First-principles data

Crystal  Symmetry  Case  Method  Density of states within about 0.4 eV of the Fermi level [states/eV per atom]
AlCaMg  P-62m  germanium-for-aluminum substitution (next to 6 Ca and 3 Mg), 1 of 9 replaced  r2SCAN  0.431
hP12-B<sub>2</sub>W  -  -  HSE12s  0.214
IrSc<sub>2</sub>  Fd-3m  -  TM  0.803
Sc4MgZnGa2  P4/mmm  -  LDA  0.692